| crystal | symmetry | functional | result |
|---|---|---|---|
| Sc6PdAs2Se3 | C2/m | DFT-r2SCAN | unscreened Drude plasma energy 2.53 eV; smallest principal Drude plasma energy ħω_p 1.93 eV; lowest-energy plasmon 16.61 eV; solar absorptance of an opaque sample 56 %; T_lum (film thickness 10 nm) 49 %; width of the energy range where the principal components of Re ε differ in sign 0.00 eV |
| magnesium palladium gallium silicide (Mg2Pd5GaSi2) | P4/mbm | DFT-r2SCAN | unscreened Drude plasma energy 4.02 eV; smallest principal Drude plasma energy ħω_p 3.33 eV; lowest-energy plasmon 12.63 eV; Q_LSP (−ε′/ε″) at 633 nm 0.35; solar absorptance of an opaque sample 35 %; T_lum (film thickness 10 nm) 31 % |
| La-Mg-Pd-Zn compound La2MgPd4Zn3 | P-4m2 | DFT-r2SCAN | unscreened Drude plasma energy 4.39 eV; smallest principal Drude plasma energy ħω_p 4.31 eV; lowest-energy plasmon 10.51 eV; Q_LSP (−ε′/ε″) at 633 nm 0.71; solar absorptance of an opaque sample 35 %; T_lum (film thickness 10 nm) 36 % |
| magnesium rhodium silicide (MgRh6Si4) | P-6m2 | DFT-r2SCAN | unscreened Drude plasma energy 3.49 eV; smallest principal Drude plasma energy ħω_p 3.33 eV; lowest-energy plasmon 19.08 eV; solar absorptance of an opaque sample 48 %; T_lum (film thickness 10 nm) 26 %; width of the energy range where the principal components of Re ε differ in sign 0.00 eV |
| Sr-Pt-In compound Sr2Pt4In3 | Cmce | DFT-r2SCAN | unscreened Drude plasma energy 3.62 eV; smallest principal Drude plasma energy ħω_p 3.22 eV; lowest-energy plasmon 12.00 eV; Q_LSP (−ε′/ε″) at 633 nm 0.57; solar absorptance of an opaque sample 36 %; T_lum (film thickness 10 nm) 35 % |
| Ti-V-Zn compound Ti2V2Zn | I4/mmm | DFT-r2SCAN | unscreened Drude plasma energy 3.03 eV; lowest-energy plasmon 17.27 eV; solar absorptance of an opaque sample 43 %; T_lum (film thickness 10 nm) 20 %; avg. Im ε_inter for λ from 800 to 2500 nm 35 |
| Mg-Ag-In compound Mg5AgIn8 | I-4 | DFT-r2SCAN | unscreened Drude plasma energy 4.79 eV; smallest principal Drude plasma energy ħω_p 4.54 eV; lowest-energy plasmon 11.08 eV; Q_LSP (−ε′/ε″) at 633 nm 1.3; solar absorptance of an opaque sample 18 %; T_lum (film thickness 10 nm) 14 % |
| strontium gallium germanide (Sr2Ga5Ge3) | P-4m2 | DFT-r2SCAN | unscreened Drude plasma energy 5.45 eV; smallest principal Drude plasma energy ħω_p 1.38 eV; lowest-energy plasmon 13.24 eV; solar absorptance of an opaque sample 36 %; T_lum (film thickness 10 nm) 18 %; width of the energy range where the principal components of Re ε differ in sign 0.11 eV |